1. Ir3Ca2Ge (R-3m, No. 166): r2SCAN meta-GGA total DOS at the Fermi energy calculated with SOC 0.86 per eV per atom
2. ZnIr3Hf4 (I4/mmm, No. 139): r2SCAN meta-GGA total DOS at the Fermi energy calculated with SOC 0.43 per eV per atom, cohesive energy including spin-orbit coupling 6.41 eV atom⁻¹
3. BiAg4Sb (F-43m, No. 216): r2SCAN meta-GGA total DOS at the Fermi energy calculated with SOC 0.34 per eV per atom
4. Ba6AgAu5 (Immm): r2SCAN meta-GGA total DOS at the Fermi energy calculated with SOC 0.81 per eV per atom
5. Sn2AuRh2 (P4/mbm, No. 127): r2SCAN meta-GGA total DOS at the Fermi energy calculated with SOC 0.50 per eV per atom
6. NiUSb2 (P4/nmm, No. 129): r2SCAN meta-GGA total DOS at the Fermi energy calculated with SOC 0.71 per eV per atom
7. Sn2PtSrGe (I4mm, No. 107): r2SCAN meta-GGA total DOS at the Fermi energy calculated with SOC 0.25 per eV per atom
8. SnPt2SrGe (P4/nmm, No. 129): r2SCAN meta-GGA total DOS at the Fermi energy calculated with SOC 0.41 per eV per atom
9. Rh2NiTe2 (Ibam, No. 72): r2SCAN meta-GGA total DOS at the Fermi energy calculated with SOC 0.35 per eV per atom
10. Bi8Pd4Ca3 (Pbam, No. 55): r2SCAN+rVV10 total DOS at the Fermi energy calculated with SOC 0.39 per eV per atom
11. NiZr3Sc3Te2 (P-62m, No. 189): r2SCAN meta-GGA total DOS at the Fermi energy calculated with SOC 0.81 per eV per atom
12. Au3CuBa2Sb4 (P-4m2, No. 115): r2SCAN+rVV10 total DOS at the Fermi energy calculated with SOC 0.34 per eV per atom
13. Sn3Zn4MgBa2 (P-4m2, No. 115): r2SCAN meta-GGA total DOS at the Fermi energy calculated with SOC 0.32 per eV per atom
14. AgIr2Ca6 (Immm, No. 71): r2SCAN meta-GGA total DOS at the Fermi energy calculated with SOC 0.53 per eV per atom
15. Mg2Ir2Si (C2/c): r2SCAN meta-GGA total DOS at the Fermi energy calculated with SOC 0.16 per eV per atom, cohesive energy including spin-orbit coupling 4.79 eV atom⁻¹
16. AuPd2Ca3 (P4/mmm, No. 123): r2SCAN meta-GGA total DOS at the Fermi energy calculated with SOC 0.37 per eV per atom